Computed values

At the r2SCAN meta-GGA level, HfMnNiZn2Ge4 (space group Amm2) shows a mean atomic volume of 17.9 Å^3/atom.
According to r2SCAN meta-GGA, MgHf₆Zr (space group Amm2) has a mean atomic volume of 22.3 Å^3/atom.
At the r2SCAN meta-GGA level, Ta₄W₃ (space group P6/mmm) shows a mean atomic volume of 17.7 Å^3/atom.
At the DFT (PBEsol) level, NiGe₂ (space group Fm-3m) shows a mean atomic volume of 15.2 Å^3/atom.
At the r2SCAN meta-GGA level, Y₆O₈(O₂) (space group P-3m1) shows a mean atomic volume of 13.6 Å^3/atom.
At the r2SCAN meta-GGA level, Tl₂Cu₃RhF₁₂ (space group C2/m) shows a mean atomic volume of 15.2 Å^3/atom.
At the MACE-MPA-0 (machine-learned potential) level, Sn₈GePb₇ (space group P-4) (at p = 0.5 GPa) shows a mean atomic volume of 37.3 Å^3/atom.
According to r2SCAN meta-GGA, ScZnSn (space group Cmcm) has a mean atomic volume of 19.8 Å^3/atom.